Calculated properties

Calculations on yttrium oxytelluride in P6₃/mmc with r2SCAN meta-GGA yield an average electron effective mass of 0.64 mₑ. Calculations on Nb2VSn in Ama2 with r2SCAN meta-GGA yield a stiffness matrix element C11 of 251 GPa, a stiffness matrix element C12 of 102 GPa, a stiffness matrix element C13 of 109 GPa, a stiffness matrix element C22 of 228 GPa, a stiffness matrix element C23 of 128 GPa and a stiffness matrix element C33 of 228 GPa. Calculations on Hf2TiSnC4 in P3m1 with MACE-MPA-0+D3(BJ) (machine-learned potential) yield a G_Hill of 37.07 GPa, a Hill-averaged Young's modulus of 101.8 GPa, a C11 of 236.2 GPa, a C12 of 161.1 GPa, a C13 of 112.1 GPa and a C33 of 116.8 GPa. Calculations on MnTiV4O12 in C2 with r²SCAN+U yield a first-neighbor distance r(V–O) of 1.68 Å, a first-neighbor distance r(Ti–O) of 1.90 Å and a first-neighbor distance r(Mn–O) of 2.12 Å.